Computed values

* MnGa in P213, at 15 GPa: HSEsol (remark: without LO-TO splitting) maximum zone-center phonon frequency (no LO-TO splitting) 300 cm-1
* Cd3BeS2Te2 in R3m, no. 160: PET-OMAD-S (machine-learned potential) lowest zone-center optical phonon frequency (negative if imaginary) 26.23 cm-1, mean κ_lat (T = 300 K) 3.437 W/(m K), phonon thermal conductivity perpendicular to the c-axis at 300 K 4.310 W/(m K), lattice thermal conductivity κL along c at 300 K 1.691 W/(m K), directionally averaged lattice thermal conductivity at 300 K without isotope scattering 3.530 W/(m K)
* (001)-oriented Ti2VWC4 surface in I-4m2, no. 119: r2SCAN meta-GGA surface energy per unit area 1.47 J/m²
* CsHg2F8 in Immm, no. 71: r2SCAN meta-GGA density of states at the Fermi energy 0.20 per eV per atom
* VMnB2 in Pnma, no. 62: r2SCAN meta-GGA E_form -0.46 eV/atom
* Ca2PdN in Cmcm, no. 63: r2SCAN meta-GGA bulk modulus K 62 GPa
* Pnma Sr2Sn(001) on Fd-3m Si(111), fit 3: r²SCAN+rVV10 with HSE06 band edges hole barrier from Sr2Sn into Si 0.352 eV, electron barrier from Si into Sr2Sn -0.236 eV
* WRu3Cu2 in P4/mmm, no. 123, on the lattice of WPt3Cu2: DFT (PBEsol) theoretical band gap 0.00 eV
* Sr5(O2)(PO4)3 in P63/m: r2SCAN meta-GGA E_form -2.96 eV/atom
* Cs2TlCl3 in R-3c, no. 167: r²SCAN+rVV10 shifted to the HSE06 gap direct absorption onset at α = 1 μm⁻¹ 4.62 eV, theoretical excess of the optical onset over the energy gap 0.10 eV, direct absorption onset at α = 10 μm⁻¹ 5.03 eV, optical absorption coefficient for vertical transitions at a wavelength of 589 nm 0.00 per μm, ideal solar cell efficiency for a 0.5 μm thick absorber with direct absorption only 0.0 %
* Ca2Fe2Si2C in C2/m, (20-1) surface, ending in Si over Fe: r2SCAN meta-GGA surface energy per unit area 1.64 J/m²
* SrGa2Te4(010) (Cccm) grown on Ge(111) (Fd-3m): r²SCAN+rVV10 work of interfacial separation 0.699 J/m², d_min (film–substrate) 2.76 Å, potential step due to the interface dipole -1.66 eV